beta-Ga2Se3 (space group Cc) was studied in PBEsol, with HSE06's band energies, where its hole momentum relaxation time equals 16 fs, its hole mobility μ_h along the most favorable axis, calculated with full matrix elements equals 98 cm² V⁻¹ s⁻¹, its abs(S) at n_h = 10¹⁸ cm⁻³ (same model) equals 440 uV/K, its HSE06 valence-band density-of-states mass equals 0.80 m0, its μ(m*_DOS/m_0)^(3/2) for electrons equals 36 cm² V⁻¹ s⁻¹ and its product of the hole mobility and the 3/2 power of the relative DOS effective mass equals 36 cm² V⁻¹ s⁻¹.